CaAg2GeS4 (I222, orthorhombic); r²SCAN; modulus of elasticity in shear: 12.2 GPa; tensile modulus: 33.5 GPa; Poisson's ratio ν: 0.37; theoretical density: 4.33 g/cm3; inverse volume compressibility: 37.9 GPa; universal elastic anisotropy index: 1.4
Cr3AlC2 (P63/mmc, hexagonal); r²SCAN; net magnetic moment μ: 0.39 μB per atom
YIrIn5 (P4/mmm, tetragonal); r²SCAN; D(EF) with spin-orbit interaction: 0.30 per eV per atom
HfZrZn2Al (Amm2, orthorhombic); r²SCAN; ħω_p (intraband, unscreened): 3.30 eV; minimum unscreened plasma energy over polarizations: 2.74 eV; energy of the lowest plasmon mode: 15.95 eV; −ε′/ε″ (633 nm): 0.04; solar absorptivity of the opaque material: 43 %; VLT (10 nm film): 25 %